First-principles data

iron tin sulfide Fe2SnS4 [I4]; r2SCAN meta-GGA; mean atomic volume: 22.7 Å³ per atom